1. orthorhombic CsScUSe<sub>5</sub> [No. 63]: r2SCAN+rVV10 absolute value of eQV_zz/h at the scandium nucleus 10.0 MHz, highest-frequency Sc NQR line 2.11 MHz
2. tetragonal CaLa<sub>2</sub>YRh [No. 123]: DFT (r2SCAN) absolute value of eQV_zz/h at the lanthanum nucleus 18.3 MHz, highest-frequency La NQR line 3.62 MHz, EFG tensor eigenvalue V<sub>zz</sub> for Y -13.9 ×10²¹ V/m², asymmetry parameter η of the Y EFG tensor 0.00, EFG tensor eigenvalue V<sub>zz</sub> for Rh -10.3 ×10²¹ V/m², asymmetry parameter η of the Rh EFG tensor 0.00
3. tetragonal HfTiMnIn [No. 99]: DFT (r2SCAN) absolute value of eQV_zz/h at the titanium nucleus 12.3 MHz, highest-frequency Ti NQR line 2.65 MHz, EFG tensor eigenvalue V<sub>zz</sub> for Mn 2.52 ×10²¹ V/m², asymmetry parameter η of the Mn EFG tensor 0.00, absolute value of eQV_zz/h at the manganese nucleus 20.1 MHz, highest-frequency Mn NQR line 6.03 MHz
4. K3Ca2SbO6 [C2/m]: DFT (r2SCAN) absolute value of eQV_zz/h at the antimony nucleus 25.3 MHz, highest-frequency Sb NQR line 7.58 MHz
5. Rb2Ca2USe6 [C2/m]: r2SCAN+rVV10 absolute value of eQV_zz/h at the calcium nucleus 0.651 MHz, highest-frequency Ca NQR line 0.139 MHz, EFG tensor eigenvalue V<sub>zz</sub> for U 2.63 ×10²¹ V/m², asymmetry parameter η of the U EFG tensor 0.29
6. BaZn(SeO3)2 [P21/c]: DFT (r2SCAN) absolute value of eQV_zz/h at the zinc nucleus 10.6 MHz, highest-frequency Zn NQR line 3.03 MHz
7. C13H9ClN4OS [P-1]: r2SCAN+rVV10 absolute value of eQV_zz/h at the sulfur nucleus 40.1 MHz, highest-frequency S NQR line 21.9 MHz, EFG tensor eigenvalue V<sub>zz</sub> for Cl 33.6 ×10²¹ V/m², asymmetry parameter η of the Cl EFG tensor 0.15, absolute value of eQV_zz/h at the chlorine nucleus 66.4 MHz, highest-frequency Cl NQR line 33.3 MHz
8. orthorhombic Ra<sub>2</sub>CdSb<sub>2</sub> [No. 72]: r2SCAN+rVV10 absolute value of eQV_zz/h at the antimony nucleus 196 MHz, highest-frequency Sb NQR line 57.7 MHz
9. aluminate sodalite Ca<sub>4</sub>Al<sub>6</sub>O<sub>12</sub>S: DFT (r2SCAN) absolute value of eQV_zz/h at the aluminum nucleus 2.62 MHz, highest-frequency Al NQR line 0.786 MHz, EFG tensor eigenvalue V<sub>zz</sub> for O 2.39 ×10²¹ V/m², asymmetry parameter η of the O EFG tensor 0.33, absolute value of eQV_zz/h at the oxygen nucleus 1.48 MHz, highest-frequency O NQR line 0.434 MHz
10. triclinic C<sub>7</sub>H<sub>24</sub>NNaO<sub>5</sub>S<sub>2</sub> [No. 2]: r2SCAN+rVV10 absolute value of eQV_zz/h at the nitrogen nucleus 3.60 MHz, highest-frequency N NQR line 2.79 MHz
11. orthorhombic NaIO<sub>3</sub> [No. 62]: DFT (r2SCAN) absolute value of eQV_zz/h at the iodine nucleus 898 MHz, highest-frequency I NQR line 269 MHz
12. NbRuGe [Pnma]: DFT (r2SCAN) absolute value of eQV_zz/h at the ruthenium nucleus 23.1 MHz, highest-frequency Ru NQR line 6.46 MHz, EFG tensor eigenvalue V<sub>zz</sub> for Ge 2.27 ×10²¹ V/m², asymmetry parameter η of the Ge EFG tensor 0.14, absolute value of eQV_zz/h at the germanium nucleus 10.8 MHz, highest-frequency Ge NQR line 1.79 MHz
13. Ba2CaO2Cl2 [I4/mmm]: DFT (r2SCAN) absolute value of eQV_zz/h at the calcium nucleus 9.81 MHz, highest-frequency Ca NQR line 2.10 MHz, EFG tensor eigenvalue V<sub>zz</sub> for O -4.10 ×10²¹ V/m², asymmetry parameter η of the O EFG tensor 0.24, absolute value of eQV_zz/h at the oxygen nucleus 2.54 MHz, highest-frequency O NQR line 0.753 MHz
14. triclinic CsPd(SO<sub>4</sub>)<sub>2</sub> [No. 2]: DFT (r2SCAN) absolute value of eQV_zz/h at the sulfur nucleus 7.32 MHz, highest-frequency S NQR line 4.14 MHz
15. orthorhombic CsCoCl<sub>3</sub>·2H<sub>2</sub>O [No. 54]: r2SCAN+U absolute value of eQV_zz/h at the cobalt nucleus 85.7 MHz, highest-frequency Co NQR line 16.9 MHz, EFG tensor eigenvalue V<sub>zz</sub> for O -13.5 ×10²¹ V/m², asymmetry parameter η of the O EFG tensor 0.73, absolute value of eQV_zz/h at the oxygen nucleus 8.38 MHz, highest-frequency O NQR line 2.32 MHz
16. trigonal RbNa<sub>2</sub>RhH<sub>6</sub> [No. 164]: DFT (r2SCAN) absolute value of eQV_zz/h at the hydrogen nucleus 0.071 MHz, highest-frequency H NQR line 0.056 MHz
17. orthorhombic ScMgZn<sub>2</sub> [No. 63]: DFT (r2SCAN) absolute value of eQV_zz/h at the magnesium nucleus 5.16 MHz, highest-frequency Mg NQR line 1.53 MHz, EFG tensor eigenvalue V<sub>zz</sub> for Zn -3.47 ×10²¹ V/m², asymmetry parameter η of the Zn EFG tensor 0.56, absolute value of eQV_zz/h at the zinc nucleus 10.2 MHz, highest-frequency Zn NQR line 2.91 MHz
18. orthorhombic Y<sub>3</sub>NiAl [No. 62]: DFT (r2SCAN) absolute value of eQV_zz/h at the aluminum nucleus 3.90 MHz, highest-frequency Al NQR line 1.15 MHz
19. orthorhombic VMn<sub>2</sub>Si<sub>6</sub> [No. 21]: DFT (r2SCAN) absolute value of eQV_zz/h at the manganese nucleus 12.5 MHz, highest-frequency Mn NQR line 3.60 MHz
20. orthorhombic GeI<sub>3</sub>Br [No. 31]: r2SCAN+rVV10 absolute value of eQV_zz/h at the bromine nucleus 418 MHz, highest-frequency Br NQR line 209 MHz
21. orthorhombic TiMnSb [No. 62]: DFT (r2SCAN) absolute value of eQV_zz/h at the manganese nucleus 15.5 MHz, highest-frequency Mn NQR line 4.33 MHz, EFG tensor eigenvalue V<sub>zz</sub> for Sb 6.68 ×10²¹ V/m², asymmetry parameter η of the Sb EFG tensor 0.27, absolute value of eQV_zz/h at the antimony nucleus 87.7 MHz, highest-frequency Sb NQR line 25.9 MHz
22. monoclinic ordered Cs<sub>0.5</sub>Li<sub>0.5</sub>ZnBr<sub>3</sub> [No. 15]: r2SCAN+rVV10 absolute value of eQV_zz/h at the lithium nucleus 0.126 MHz, highest-frequency Li NQR line 0.066 MHz, EFG tensor eigenvalue V<sub>zz</sub> for Zn 4.90 ×10²¹ V/m², asymmetry parameter η of the Zn EFG tensor 1, absolute value of eQV_zz/h at the zinc nucleus 14.5 MHz, highest-frequency Zn NQR line 3.82 MHz
23. Zn3MnSe4 [P-43m]: DFT (r2SCAN) absolute value of eQV_zz/h at the manganese nucleus 0.230 MHz, highest-frequency Mn NQR line 0.069 MHz, EFG tensor eigenvalue V<sub>zz</sub> for Se -7.21 ×10²¹ V/m², asymmetry parameter η of the Se EFG tensor 0.01
24. Li2ThP2 [P-3m1]: DFT (r2SCAN) absolute value of eQV_zz/h at the thorium nucleus 666 MHz, highest-frequency Th NQR line 200 MHz, EFG tensor eigenvalue V<sub>zz</sub> for P 0.54 ×10²¹ V/m², asymmetry parameter η of the P EFG tensor 0.00
25. tetragonal Ba<sub>2</sub>Mg<sub>3</sub>InGe<sub>4</sub> [No. 115]: DFT (r2SCAN) absolute value of eQV_zz/h at the indium nucleus 20.8 MHz, highest-frequency In NQR line 3.46 MHz
26. orthorhombic MgRuSi [No. 62]: DFT (r2SCAN) absolute value of eQV_zz/h at the ruthenium nucleus 84.7 MHz, highest-frequency Ru NQR line 25.4 MHz, EFG tensor eigenvalue V<sub>zz</sub> for Si 3.06 ×10²¹ V/m², asymmetry parameter η of the Si EFG tensor 0.16
27. tetragonal ScFeNiGe<sub>2</sub> [No. 119]: DFT (r2SCAN) absolute value of eQV_zz/h at the germanium nucleus 20.5 MHz, highest-frequency Ge NQR line 3.19 MHz
28. Rb2Li2CeSe4 [C2/m, no. 12]: r2SCAN+rVV10 absolute value of eQV_zz/h at the lithium nucleus 0.040 MHz, highest-frequency Li NQR line 0.021 MHz, EFG tensor eigenvalue V<sub>zz</sub> for Ce 7.46 ×10²¹ V/m², asymmetry parameter η of the Ce EFG tensor 0.11
29. rhombohedral LiPb<sub>2</sub>GaCl<sub>6</sub> [No. 146]: r2SCAN+rVV10 absolute value of eQV_zz/h at the gallium nucleus 2.78 MHz, highest-frequency Ga NQR line 1.39 MHz
30. orthorhombic ZrTa<sub>2</sub>C<sub>2</sub> [No. 71]: DFT (r2SCAN) absolute value of eQV_zz/h at the tantalum nucleus 2415 MHz, highest-frequency Ta NQR line 509 MHz, EFG tensor eigenvalue V<sub>zz</sub> for C -0.75 ×10²¹ V/m², asymmetry parameter η of the C EFG tensor 0.05
31. orthorhombic InNbO<sub>4</sub> [No. 63]: DFT (r2SCAN) absolute value of eQV_zz/h at the niobium nucleus 31.9 MHz, highest-frequency Nb NQR line 5.15 MHz
32. monoclinic NaMn(AsO<sub>4</sub>)(CO<sub>3</sub>) [No. 4]: r2SCAN+U absolute value of eQV_zz/h at the arsenic nucleus 12.9 MHz, highest-frequency As NQR line 6.66 MHz